{"compound": "ordered Sc0.5Al0.5N", "space_group": "R-3m, No. 166", "method": "DFT-PBEsol", "lowest zone-centre optic mode frequency (negative when imaginary) [cm^-1]": 167.0, "direction-averaged lattice contribution to the thermal conductivity at 300 K [W/m-K]": 20.35, "in-plane (⊥ c) lattice thermal conductivity at 300 K [W/m-K]": 21.32, "c-axis lattice thermal conductivity at 300 K [W/m-K]": 18.40, "directionally averaged lattice thermal conductivity at 300 K without isotope scattering [W/m-K]": 20.36}
{"compound": "ScYAl2N4", "space_group": "R3m", "method": "DFT-PBEsol", "lowest zone-centre optic mode frequency (negative when imaginary) [cm^-1]": 130.9}
{"compound": "L10 AlTi", "system": "-1.5% (001) biaxial strain", "method": "PET-OMAD-S (machine-learned potential)", "lowest zone-centre optic mode frequency (negative when imaginary) [cm^-1]": 271.9}
{"compound": "Ga4BAs2Sb3", "space_group": "R3m, No. 160", "method": "PET-MAD-S 1.6 (machine-learned potential)", "lowest zone-centre optic mode frequency (negative when imaginary) [cm^-1]": 40.00}